DFT results

crystal & space group & functional & result \\
\hline
tetragonal Cs$_{2}$LiCuCl$_{6}$ & I4/mmm, #139 & r2SCAN+rVV10 & electric field gradient V$_{zz}$ at Cs 2.30 ×10²¹ V/m²; EFG asymmetry parameter η at the Cs site 0.00; modulus of the cesium nuclear quadrupole coupling e²Qq/h 0.190 MHz; position of the highest-frequency peak in the cesium NQR spectrum 0.041 MHz; electric field gradient V$_{zz}$ at Li -0.33 ×10²¹ V/m²; EFG asymmetry parameter η at the Li site 0.00 \\
monoclinic Pd$_{8}$SiAs$_{2}$ & C2/m, #12 & DFT (r2SCAN) & electric field gradient V$_{zz}$ at Si 1.97 ×10²¹ V/m²; EFG asymmetry parameter η at the Si site 0.76; electric field gradient V$_{zz}$ at As 3.14 ×10²¹ V/m²; EFG asymmetry parameter η at the As site 0.63; modulus of the arsenic nuclear quadrupole coupling e²Qq/h 23.6 MHz; position of the highest-frequency peak in the arsenic NQR spectrum 12.6 MHz \\
trigonal ZnCoMnF$_{6}$ & P$\bar{3}$1c, #163 & r2SCAN+U & electric field gradient V$_{zz}$ at F -7.49 ×10²¹ V/m²; EFG asymmetry parameter η at the F site 0.42 \\
kotoite-type cadmium orthoborate & - & DFT (r2SCAN) & electric field gradient V$_{zz}$ at B 2.82 ×10²¹ V/m²; EFG asymmetry parameter η at the B site 0.04; modulus of the boron nuclear quadrupole coupling e²Qq/h 2.76 MHz; position of the highest-frequency peak in the boron NQR spectrum 1.38 MHz \\
monoclinic RbPb$_{2}$NpCl$_{8}$ & P2/m, #10 & r2SCAN+U & electric field gradient V$_{zz}$ at Rb 2.05 ×10²¹ V/m²; EFG asymmetry parameter η at the Rb site 0.12; modulus of the rubidium nuclear quadrupole coupling e²Qq/h 6.62 MHz; position of the highest-frequency peak in the rubidium NQR spectrum 3.32 MHz; electric field gradient V$_{zz}$ at Pb 9.99 ×10²¹ V/m²; EFG asymmetry parameter η at the Pb site 0.92 \\
monoclinic C$_{12}$H$_{14}$CuN$_{4}$O$_{5}$ & C2, #5 & r2SCAN+rVV10 & electric field gradient V$_{zz}$ at Cu -11.7 ×10²¹ V/m²; EFG asymmetry parameter η at the Cu site 0.32; modulus of the copper nuclear quadrupole coupling e²Qq/h 62.2 MHz; position of the highest-frequency peak in the copper NQR spectrum 31.6 MHz \\
orthorhombic LiAcVN$_{3}$ & Cmcm, #63 & DFT (r2SCAN) & electric field gradient V$_{zz}$ at V 3.97 ×10²¹ V/m²; EFG asymmetry parameter η at the V site 0.70; modulus of the vanadium nuclear quadrupole coupling e²Qq/h 5.00 MHz; position of the highest-frequency peak in the vanadium NQR spectrum 1.02 MHz \\
tetragonal LaGdTl$_{6}$ & P4/mmm, #123 & DFT (r2SCAN) & electric field gradient V$_{zz}$ at La 1.36 ×10²¹ V/m²; EFG asymmetry parameter η at the La site 0.00; modulus of the lanthanum nuclear quadrupole coupling e²Qq/h 6.78 MHz; position of the highest-frequency peak in the lanthanum NQR spectrum 1.45 MHz; electric field gradient V$_{zz}$ at Gd -1.74 ×10²¹ V/m²; EFG asymmetry parameter η at the Gd site 0.00 \\